Zr3PdZn2 (P4/mmm) / DFT (r2SCAN) / V/N 18.4 Å3/atom
Ba4PdP2 (I-42d) / r2SCAN+rVV10 / vib. free energy (50 K) 18 meV/atom / vib. free energy (100 K) 10 meV/atom / vib. free energy (200 K) -21 meV/atom / vib. free energy (298 K) -64 meV/atom / vib. free energy (600 K) -238 meV/atom / vib. free energy (1000 K) -530 meV/atom
SrAu2S2 (I4_1/amd), S-site P (P_S) / hybrid DFT (HSE06) / trap level Et − Ev (+1/0) 0.38 eV / trap depth Ec − Et (+1/0) 2.04 eV / trap level Et − Ev (0/−1) 0.90 eV / trap depth Ec − Et (0/−1) 1.53 eV
ordered Ga0.75Al0.25N (Cm) / DFT (r2SCAN) / αV/3 at 1000 K 5.9 10⁻⁶/K / αV/3 at 1300 K 6.0 10⁻⁶/K